DFT results

Compound  Space group  Functional  Volume of the conventional unit cell (Z = 2) [Å³]
lithium plutonium oxide (Li5PuO5)  C2/m, no. 12  r²SCAN+U  240.5